DFT results

crystal; space group; functional; result
PtCa3O6; R-3, #148; DFT (r2SCAN); "E above hull 63 meV per atom; atomisation energy per atom 5.05 eV atom⁻¹; N(EF) 0.56 per eV per atom; Sommerfeld constant without mass enhancement 13.2 mJ/(mol K²); mass density 4.93 g/cm^3; formation enthalpy with spin-orbit coupling -2.174 eV atom⁻¹"
InRu5Sc4; P4/mmm, #123; DFT (r2SCAN); "E above hull 56 meV per atom; atomisation energy per atom 5.45 eV atom⁻¹; N(EF) 0.82 per eV per atom; Sommerfeld constant without mass enhancement 19.4 mJ/(mol K²); mass density 8.13 g/cm^3"
Sn2GaZr5; I4/mcm, #140; DFT (r2SCAN); "E above hull 0.0 meV per atom; atomisation energy per atom 5.37 eV atom⁻¹; N(EF) 0.80 per eV per atom; Sommerfeld constant without mass enhancement 15.20 mJ/(mol K²); mass density 7.33 g/cm^3; formation enthalpy with spin-orbit coupling -0.640 eV atom⁻¹"
Sn2V3NbC2; P3m1, #156; DFT (r2SCAN); "E above hull 42 meV per atom; atomisation energy per atom 5.68 eV atom⁻¹; N(EF) 0.54 per eV per atom; Sommerfeld constant without mass enhancement 10.16 mJ/(mol K²); mass density 7.47 g/cm^3; formation enthalpy with spin-orbit coupling -0.401 eV atom⁻¹"